Calculated properties

SevenNet-0 (machine-learned potential) gives monoclinic Cs3PSe2S (space group No. 8) a unit cell volume (14 atoms) of 565.1 Å³. PBEsol predicts that BaSnO3 (space group P63/mmc) has a unit cell volume of 437.0 Å³ and a number of atoms in the cell of 30. PBEsol predicts that wurtzite CdSe (space group P63mc) has a unit cell volume of 112.1 Å³ and a number of formula units Z of 2. PBEsol gives triclinic Ag4TeS7 (space group No. 1) a unit cell volume of 256.9 Å³ and a number of formula units Z of 1. LDA predicts that tetragonal NbRh2Cu (space group No. 123) has a unit-cell volume of 54.17 Å³ and a number of atoms in the cell of 4. r²SCAN predicts that orthorhombic CuInHfSe2S (space group No. 63) has a unit cell volume of 534.7 Å³ and a number of atoms in the cell of 24. AM05 predicts that rhombohedral VMoO2 (space group No. 166) has a unit cell volume (hexagonal axes, Z = 3) of 124.1 Å³. r²SCAN predicts that cubic FeCo2Be (space group No. 225) has a volume of the unit cell of 160.8 Å³ and a number of formula units Z of 4. r²SCAN gives CeNiGa (space group P-62m) a volume of the unit cell of 161.5 Å³, a number of formula units Z of 3 and a volume per atom of 17.94 Å³. HSE06 gives monoclinic AlB3SbAs3 (space group No. 6) a cell volume V of 134.7 Å³ and a number of atoms in the cell of 8. HSEsol gives orthorhombic Ga2Al2PSb3 (space group No. 25) a unit-cell volume of 208.8 Å³ and a number of atoms in the cell of 8. PBEsol+U predicts that BaHfV2O8 (space group P-3m1) has a unit cell volume of 196.7 Å³ and a number of formula units Z of 1. PBEsol predicts that cubic Cu2AuSn (space group No. 216) has a cell volume V (16 atoms) of 251.3 Å³ and a volume per atom of 15.71 Å³. SevenNet-0 (machine-learned potential) gives modified-fluorite RuO2 a unit cell volume of 117.5 Å³ and a number of formula units Z of 4. PBEsol predicts that baddeleyite (ZrO2) has a conventional cell volume (12 atoms) of 139.6 Å³. MACE-MPA-0+D3(BJ) (machine-learned potential) predicts that Cs2HfCl6 (space group Fm-3m) has a unit-cell volume of 1141 Å³, a number of atoms in the cell of 36 and a volume per atom of 31.70 Å³.